Calculated properties

## NiCu4Sn (F-43m)
MS1 results
volume of the unit cell (24 atoms): 307.2 Å³

## TiMn2Rh4Ge (P4/nmm)
r²SCAN results
cell volume (Z = 2): 224.6 Å³